Computed values

* Ag2Ti2P2S11 (space group Pnma), (001) surface, outermost layer 3 S, subsurface 2 Ti, from the bulk band edges: r2SCAN+rVV10 surface electron affinity 4.90 eV
* InSbSe3 (space group Cmc2_1), ultrathin sheet, 1 monolayer: r2SCAN+D3(BJ) surface electron affinity 4.74 eV